Simulation summary

NaNi4P2 in P4_2/mnm
functional: DFT (r2SCAN)
minimum over directions of the phonon-limited resistivity ρ at room temperature (r2SCAN, with SOC correction if any): 17.09 micro-ohm cm

ScNbTc in P4/nmm
functional: DFT (r2SCAN)
minimum over directions of the phonon-limited resistivity ρ at room temperature (r2SCAN, with SOC correction if any): 12.54 micro-ohm cm
phonon-limited mass resistivity at room temperature: 111.2 μΩ cm g/cm³